Bi2Fe4O9 (space group Pbam), at 300 K / r²SCAN+U / lattice component of thermal conductivity (κl) 3.8 W m-1 K-1 / isotope-pure lattice thermal conductivity (LTC) 3.8 W m-1 K-1 / κL at 100 nm grain size 2.4 W m-1 K-1 / lattice thermal diffusivity 1.6 mm²/s / isochoric volumetric heat capacity 2.39 MJ/(m³ K) / heat-capacity-weighted anharmonic phonon linewidth as a percentage of frequency 2.9
Sr₂CaSe₃ (space group Immm), at a temperature of 300 K / r²SCAN+rVV10 / lattice component of thermal conductivity (κl) 9.3 W m-1 K-1 / isotope-pure lattice thermal conductivity (LTC) 9.7 W m-1 K-1 / κL at 100 nm grain size 5.8 W m-1 K-1 / lattice thermal diffusivity 6.7 mm²/s / isochoric volumetric heat capacity 1.38 MJ/(m³ K) / heat-capacity-weighted anharmonic phonon linewidth as a percentage of frequency 0.83
SrMo₂O₄(AsO₄)₂ (space group P2₁/c), at a temperature of 600 K / r²SCAN / lattice thermal conductivity (κl) along [100] 1.6 W m-1 K-1 / κL,b 0.79 W m-1 K-1 / phonon thermal conductivity parallel to c 1.0 W m-1 K-1
BaAlSi₄O₃N₅ (space group Cmc2₁), at a temperature of 300 K / r²SCAN / lattice thermal conductivity (κl) along [100] 4.0 W m-1 K-1 / κL,b 2.0 W m-1 K-1 / phonon thermal conductivity parallel to c 2.7 W m-1 K-1
Ba₂MgSb₂ (space group Ibam), at a temperature of 300 K / r²SCAN+rVV10 / lattice component of thermal conductivity (κl) 1.5 W m-1 K-1 / isotope-pure lattice thermal conductivity (LTC) 1.5 W m-1 K-1 / κL at 100 nm grain size 1.1 W m-1 K-1 / lattice thermal diffusivity 1.4 mm²/s / isochoric volumetric heat capacity 1.07 MJ/(m³ K) / heat-capacity-weighted anharmonic phonon linewidth as a percentage of frequency 1.8
ordered Hg₀.₅Zn₀.₅Se (space group Pmn2₁), at a temperature of 300 K / r²SCAN+rVV10 / lattice component of thermal conductivity (κl) 1.0 W m-1 K-1 / isotope-pure lattice thermal conductivity (LTC) 1.0 W m-1 K-1 / κL at 100 nm grain size 0.87 W m-1 K-1 / lattice thermal diffusivity 0.64 mm²/s / isochoric volumetric heat capacity 1.56 MJ/(m³ K) / heat-capacity-weighted anharmonic phonon linewidth as a percentage of frequency 5.7
Zn₂NiSeO₆ (space group C2/c), at a temperature of 300 K / r²SCAN+U / lattice component of thermal conductivity (κl) 11 W m-1 K-1 / isotope-pure lattice thermal conductivity (LTC) 12 W m-1 K-1 / κL at 100 nm grain size 5.5 W m-1 K-1 / lattice thermal diffusivity 3.9 mm²/s / isochoric volumetric heat capacity 2.93 MJ/(m³ K) / heat-capacity-weighted anharmonic phonon linewidth as a percentage of frequency 1.6
NiRuSe₄ (space group P2₁/c), at a temperature of 600 K / r²SCAN / lattice thermal conductivity (κl) along [100] 4.5 W m-1 K-1 / κL,b 5.3 W m-1 K-1 / phonon thermal conductivity parallel to c 5.3 W m-1 K-1
Ag2NiF4 (space group Pbam), at 300 K / r²SCAN+U / lattice thermal conductivity (κl) along [100] 1.2 W m-1 K-1 / κL,b 0.85 W m-1 K-1 / phonon thermal conductivity parallel to c 2.1 W m-1 K-1
Ba3SbBO3 (space group P63/mmc), at 600 K / r²SCAN+rVV10 / lattice thermal conductivity (κl) along [100] 1.1 W m-1 K-1 / κL,b 1.1 W m-1 K-1 / phonon thermal conductivity parallel to c 0.96 W m-1 K-1
Cs₃Fe₂S₄ (space group Pnma), at a temperature of 300 K / r²SCAN+rVV10 / lattice component of thermal conductivity (κl) 0.58 W m-1 K-1 / isotope-pure lattice thermal conductivity (LTC) 0.59 W m-1 K-1 / κL at 100 nm grain size 0.52 W m-1 K-1 / lattice thermal diffusivity 0.44 mm²/s / isochoric volumetric heat capacity 1.31 MJ/(m³ K) / heat-capacity-weighted anharmonic phonon linewidth as a percentage of frequency 3.3
ordered Mg₀.₅Zn₀.₅Se (space group Pmn2₁), at a temperature of 600 K / r²SCAN+rVV10 / lattice component of thermal conductivity (κl) 5.6 W m-1 K-1 / isotope-pure lattice thermal conductivity (LTC) 5.7 W m-1 K-1 / κL at 100 nm grain size 3.5 W m-1 K-1 / lattice thermal diffusivity 3.3 mm²/s / isochoric volumetric heat capacity 1.68 MJ/(m³ K) / heat-capacity-weighted anharmonic phonon linewidth as a percentage of frequency 2.5
CuGeAsS (space group R3m), at a temperature of 300 K / r²SCAN / lattice thermal conductivity (κl) along [100] 15 W m-1 K-1 / κL,b 15 W m-1 K-1 / phonon thermal conductivity parallel to c 13 W m-1 K-1
FeCr₂O₄ (space group I4₁/amd), at a temperature of 300 K / r²SCAN+U / lattice component of thermal conductivity (κl) 19 W m-1 K-1 / isotope-pure lattice thermal conductivity (LTC) 19 W m-1 K-1 / κL at 100 nm grain size 9.8 W m-1 K-1 / lattice thermal diffusivity 6.6 mm²/s / isochoric volumetric heat capacity 2.88 MJ/(m³ K) / heat-capacity-weighted anharmonic phonon linewidth as a percentage of frequency 0.91; vs observed: FeCr2O4 (chromite, Fd-3m): thermal conductivity = 2.4 W/(m K) (298 K, average of literature measurements, mostly 20-35 C)
Ba₂Lu₂O₅ (space group Ima2), at a temperature of 300 K / r²SCAN / lattice thermal conductivity (κl) along [100] 2.4 W m-1 K-1 / κL,b 2.5 W m-1 K-1 / phonon thermal conductivity parallel to c 2.6 W m-1 K-1
ZnInON (space group Pmc21), at 600 K / r²SCAN / lattice thermal conductivity (κl) along [100] 7.7 W m-1 K-1 / κL,b 6.3 W m-1 K-1 / phonon thermal conductivity parallel to c 8.1 W m-1 K-1